PBEsol predicts that B2 NiAl (Pm-3m) has a cell volume V of 23.44 Å³ and a number of formula units Z of 1. r²SCAN+U predicts that Ag3CrBr2Cl6 (C2/m) has a cell volume V of 572.4 Å³ and a number of atoms in the cell of 24. SevenNet-l3i5 (machine-learned potential) predicts that ScInO3 (R32, No. 155) has a cell volume V (hexagonal axes, Z = 6) of 378.8 Å³. PET-OMat-S (machine-learned potential) gives Ti4SiC2As (P-6m2, No. 187) a cell volume V of 105.3 Å³ and a number of formula units Z of 1.